## K₄VP₂S₉ in Pna2₁
r2SCAN+rVV10 results
mean Bader basin volume (K): 21.6 Å³
mean Bader basin volume (V): 9.8 Å³
mean Bader basin volume (P): 10.3 Å³
mean Bader basin volume (S): 32.7 Å³

## R-3m Ca2PI(10-14) on P4/nmm AgLaOS(102)
r2SCAN+rVV10 with HSE06 band edges results
valence offset (film less substrate): 0.60 eV
conduction offset (film less substrate): 0.54 eV

## Ba₃SrMg₂Si₄O₁₄ in Cm
r²SCAN results
strongest Raman line: 890 cm-1
strongest Raman line percent of area: 19
strongest Raman line efficiency: 15 ×10⁻⁹ per cm per sr
total Raman efficiency: 79 ×10⁻⁹ per cm per sr
mean electronic permittivity: 2.80

## PuBr₄ in C2/c
r2SCAN+rVV10 results
site moments (Pu): 4.01 μB

## Ru₆CoAg in P4/mmm, Ni-for-Co substitution, sublattice concentration 1/4
PET-OMat-S (machine-learned potential) results
substitution energy: 0.15 eV

## CaMg₁₄CoO₁₆ in P4/mmm, temperature: 300 K
r2SCAN+U results
lattice thermal conductivity (a): 21 W/(m K)
lattice thermal conductivity (b): 21 W/(m K)
lattice thermal conductivity (c): 20 W/(m K)

## Mg₂Ga₂S₅ in P3̄m1, two-dimensional (2D) nanosheet, N = 2 layers
r2SCAN+rVV10 results
cleavage energy: 0.26 J/m2

## MgSO4·H2O in C2/c
HSE06 results
electronic permittivity: 2.34
refractive index: 1.53
birefringence: 0.072
reflectance below the gap: 0.044
electronic polarisability: 6.56 Å³ per formula unit
observed: refractive index = 1.523 (monoclinic, single value listed), size of the birefringence = 0.064 (kieserite, at 589 nm)

## Bi₂O₂(SO₄) in C2/c, F-for-O substitution, Wyck. 8f, x/a = 0.25, y/b = 0.47, z/c = 0.62
r2SCAN with HSE06 band edges results
emission width at 300 K (hole capture at charge 0): 0.69 eV

## Li₄CaSb₂(101̄1) slab in R3̄m, 7.9-Å-thick slab
r²SCAN results
surface ionization energy: 2.61 eV

## Ga₄AsP₃ in P4̄3m
r²SCAN results
highest phonon frequency: 384 cm-1
highest longitudinal phonon frequency at gamma: 384 cm-1
mean phonon frequency: 233 cm-1
Debye temperature of the mean phonon frequency: 447 K
widest phonon gap: 55 cm-1
zero point energy: 43.3 meV/atom

## Pm₆ZnSe₄ in Cmcm
r2SCAN, with independent particles results
film's extinction coefficient k at 365 nm: 1.28
film's refractive index n at 365 nm: 1.73